First-principles data

According to rVV10, Fe4MoV5 (P4/mmm) (remark: doubtful) has a total spin moment of 2.64 μB/formula unit.